Calculated properties

vdW-DF2 predicts that beta-gallium(III) selenide [Cc, monoclinic] has a ΔH_f of -0.57 eV per atom. In experiments on Ga2Se3 (phase not stated), the formation enthalpy is -406 kJ/mol, or -0.841 eV/atom (298 K, emf cell).
r2SCAN gives C14 TmOs2 an avg. Bader charge (Tm) of 1.61 e and an avg. Bader charge (Os) of -0.81 e.
r2SCAN gives ordered Hf0.5Ti0.5N [P6_3/mmc, hexagonal] a modulus of rigidity of 188 GPa, a Young's modulus (Y) of 456 GPa, a lateral contraction ratio ν of 0.21, a crystallographic density D_x of 9.88 g/cm^3, a B of 266 GPa and a universal anisotropy index (5G_V/G_R + K_V/K_R − 6) of 0.04.
r2SCAN predicts that ZnBe3Te4 [P-43m, cubic] has a wavenumber of the highest-lying longitudinal polar phonon of 498 cm-1.
r2SCAN and HSE06 gives SrCuO2(O2) [P-1, triclinic] a static relative permittivity of 8.5.
r2SCAN+rVV10 predicts that AuTeSe4 [C2/m, monoclinic] has a ΔH_f of 0.05 eV per atom.
HSE06 gives PbPtBr6 [C2/c, monoclinic] a theoretical E_g (direct) of 2.53 eV, a theoretical SOC-corrected band gap of 2.41 eV and a theoretical smallest same-k valence-to-conduction gap with SOC of 2.43 eV.
r2SCAN+rVV10 predicts that Fm-3m RbH(110) on P21/m HfS3(001) has a work of separation per unit area of 0.25 J/m^2, a shortest distance across the interface of 3.30 Å and an interfacial dipole of -1.33 eV.
r2SCAN predicts that U20Si16C3 [P6/mmm] has a crystallographic density D_x of 11.2 g/cm^3.
r2SCAN gives Ti4P3S [P6_3/mmc, hexagonal] a crystallographic density D_x of 4.24 g/cm^3, a decomposition energy (negative if stable) of 41 meV/atom, a cohesive energy (E_coh) of 5.34 eV per atom and a DOS at E_F of 0.55 per eV per atom.
r2SCAN+rVV10 predicts that Li3Mg5PbSb3 [R3m, rhombohedral] has a theoretical E_g (direct) of 1.29 eV and a theoretical SOC-corrected band gap of 0.13 eV.
r2SCAN with hybrid band edges gives the amorphous Hf0.9Er0.1O1.95/4H-SiC insulator-semiconductor interface (remark: a learned potential made the glass; 4f levels left out) a VBM of 4H-SiC relative to Hf0.9Er0.1O1.95 of 2.109 eV.
r2SCAN shifted to the HSE06 gap predicts that Rb2PbZr3O8 [R3m] has an optical absorption edge at 1 μm⁻¹ (direct transitions only) of 4.90 eV, a theoretical excess of the optical onset over the energy gap of 0.04 eV, an optical absorption edge at 10 μm⁻¹ (direct transitions only) of 5.09 eV, a 589 nm absorption coefficient due to k-conserving transitions of 0.00 per μm and a theoretical maximum power conversion efficiency of a 0.5 μm thick solar cell from direct absorption of 0.0 %.
r2SCAN with spin–orbit coupling gives electrons in AgIn2SbTe2 [I-4m2, tetragonal] (remark: The undoped crystal's own electrons and holes change the coefficient by 10 μV/K or more up to 10¹⁸ per cm³ at 300 K, up to 10¹⁸ at 600 K and up to 10¹⁹ at 900 K, and the second set's often at heavier doping and lower temperature too. Those values hang on the gap, and on giving electrons and holes the same relaxation time. r2SCAN usually makes a gap too narrow. HSE06 gives these bands a gap of 0.28 eV) a maximum S²σ/τ at 300 K of 1.4 ×10¹⁰ W/(m K² s), a maximum S²σ/τ at 600 K of 9.1 ×10¹⁰ W/(m K² s) and a maximum S²σ/τ at 900 K of 25 ×10¹⁰ W/(m K² s).
HSE12 gives ordered Zr0.5Ti0.5C [R-3m, rhombohedral] a theoretical energy gap of 0.00 eV.
r2SCAN+U predicts that hexagonal LuFeO3 [P6_3cm, hexagonal] has a 2p-projected electron count per O site in the occupied bands of 5.1 and a band center ε_2p − E_VBM of occupied O states of -2.84 eV.